According to r²SCAN, Zr3Cu4Sn4 [I-42m] has a bulk modulus of 99 GPa.
At the r²SCAN level, Ti2Nb2VB6 [Cmmm] shows a bulk modulus of 255 GPa.
At the GGA-PBEsol level, AgAu2Pb [Cmc21] (on the lattice of AgAu2Sn) shows a bulk modulus of 122 GPa.
According to r²SCAN, La3Cu4Ga4 [Immm] has a bulk modulus of 79 GPa.
At the r²SCAN level, WRu4Ga3 [R-3m] shows a bulk modulus of 252 GPa.
According to r²SCAN, K4Pb3O8 [R-3m] has a bulk modulus of 64 GPa.
At the r²SCAN level, LaNiCu2Ga [Imm2] shows a bulk modulus of 98 GPa.
According to SevenNet-l3i5 (machine-learned potential), Hf3ZrNi4Ga2Sb2 [C2] has a bulk modulus of 133 GPa.